anatase (TiO2)
functional: PET-OMAD-S (machine-learned potential)
lowest q = 0 optical phonon frequency ν_opt (minus sign if imaginary): 125.5 cm^-1
average linear thermal expansion coefficient at 300 K: 6.309 10⁻⁶/K
in-plane (⊥ c) coefficient of linear thermal expansion at 300 K: 4.793 10⁻⁶/K
linear thermal expansion coefficient parallel to the c axis at 300 K: 9.341 10⁻⁶/K
Grüneisen coefficient at a temperature of 300 K: 1.251
Cp(300 K): 56.61 J/(mol K)
lab value: linear thermal expansion coefficient 10.2 10⁻⁶/K (anatase, polycrystal), linear thermal expansion coefficient 4.68 10⁻⁶/K (anatase, in the basal plane, 313 K), linear thermal expansion coefficient 7.38 10⁻⁶/K (anatase, along c, 273 K, leading term of polynomial fit to data), heat capacity 56.7 J/(mol K) (anatase, 298 K); TiO2 (phase not stated): Grüneisen parameter 1.28

VNbGe4 [C2/m, no. 12]
functional: r²SCAN
hull distance: 127 meV atom⁻¹
E_coh: 4.59 eV atom⁻¹
N(EF): 0.35 per eV per atom
bare electronic specific heat coefficient γ: 4.92 mJ/(mol K²)
ρ: 7.80 g/cm3

ScMnMgO4 [P2/m, no. 10]
functional: PET-OMat, harmonic, at constant volume, on a structure that the potential relaxed and DFT didn't
MLIP harmonic CV(298 K): 134.4 J/(mol K)

Cd4Pt2Sr [P42/mnm, no. 136]
functional: r²SCAN+rVV10, harmonic, at constant volume
isochoric heat capacity at 298 K from r2SCAN harmonic lattice dynamics: 170.8 J/(mol K)

Ti3Mn2Fe [P4/mmm], +1.5% biaxial strain in the (001) plane
functional: PBEsol+DMFT
electronic specific heat coefficient Cel/T: 15.786 mJ/(mol K²)

GaYBr [P-3m1, no. 164]
functional: r²SCAN+rVV10
hull distance: 0.0 meV atom⁻¹
E_coh: 4.38 eV atom⁻¹
N(EF): 0.18 per eV per atom
bare electronic specific heat coefficient γ: 1.29 mJ/(mol K²)
ρ: 5.14 g/cm3

AlRh4Hf3 [P4/mmm, no. 123]
functional: r²SCAN
hull distance: 72 meV atom⁻¹
E_coh: 6.50 eV atom⁻¹
N(EF): 0.59 per eV per atom
bare electronic specific heat coefficient γ: 11.12 mJ/(mol K²)
ρ: 12.36 g/cm3
energy of formation including the spin-orbit interaction: -0.954 eV atom⁻¹

Zr4CoNi3 [Pmm2]
functional: r²SCAN
hull distance: 20 meV atom⁻¹
E_coh: 5.58 eV atom⁻¹
N(EF): 0.67 per eV per atom
bare electronic specific heat coefficient γ: 12.64 mJ/(mol K²)
ρ: 7.57 g/cm3

Zn4Pt2Ni [R-3m, no. 166]
functional: r²SCAN
hull distance: 55 meV atom⁻¹
E_coh: 3.55 eV atom⁻¹
N(EF): 0.36 per eV per atom
bare electronic specific heat coefficient γ: 6.02 mJ/(mol K²)
ρ: 11.5 g/cm3
energy of formation including the spin-orbit interaction: -0.406 eV atom⁻¹

Na3NiCO7P [P21/m, no. 11]
functional: r²SCAN+U
vibrational entropy S_vib at T = 50 K: 14 J/(mol K)
vibrational entropy S_vib at T = 100 K: 64 J/(mol K)
vibrational entropy S_vib at T = 200 K: 168 J/(mol K)
vibrational entropy S_vib at T = 298 K: 250 J/(mol K)
vibrational entropy S_vib at T = 600 K: 428 J/(mol K)
vibrational entropy S_vib at T = 1000 K: 580 J/(mol K)

Zn11CoZr [C2/m, no. 12]
functional: r²SCAN
hull distance: 42 meV atom⁻¹
E_coh: 2.19 eV atom⁻¹
N(EF): 0.32 per eV per atom
bare electronic specific heat coefficient γ: 9.9 mJ/(mol K²)
ρ: 7.79 g/cm3

rock-salt LaSb [Fm-3m]
functional: PBEsol+SOC
electron–phonon coupling constant λ: 0.09
proportion of the total e-ph coupling strength λ carried by the three lowest-lying branches: 34 %
superconducting transition temperature: 0.00 K
superconducting critical temperature Tc (anisotropic calculation): 0.00 K
electronic specific heat coefficient γ including electron-phonon enhancement: 0.77 mJ/(K² mol of formula units)
D(EF) including both spins: 0.15 per eV per atom
lab value: Sommerfeld coefficient 0.8 mJ/(mol K²) (NaCl type)